First-principles data

Crystal	Space group	Theory	avg. Bader charge (Hf) [e]	avg. Bader charge (Zn) [e]	avg. Bader charge (P) [e]	avg. Bader charge (N) [e]
Hf4ZnPN2	No. 187	DFT (r2SCAN)	1.70	-1.14	-1.64	-2.01